First-principles data

CoNi7B4 (Amm2), +1% uniaxial strain along [001] by PBEsol+DMFT → Sommerfeld constant 28.06 mJ/(mol K²)